Computed values

Cd11Zn4AuTe16 [I-42m, no. 121]; r2SCAN+rVV10; volume per atom: 32.5 Å^3/atom
Sr$_6$Ca$_2$Mg [P4$_2$/mnm, tetragonal]; r2SCAN; volume per atom: 49.0 Å^3/atom
Ru$_{0.75}$Ni$_{0.25}$Si [P2$_1$3, cubic], random mixed crystal; r2SCAN; volume per atom: 12.5 Å^3/atom
alpha-OsP4 [P21/c]; r2SCAN; volume per atom: 15.5 Å^3/atom